First-principles data

1. hexagonal ZrAgSi in P-6m2: r²SCAN width of hyperbolic range 0.00 eV, mean interband ε2 from 800 to 2500 nm 31
2. tetragonal Ni<sub>6</sub>SiAs in P4/mmm: r²SCAN width of hyperbolic range 0.00 eV, mean interband ε2 from 800 to 2500 nm 42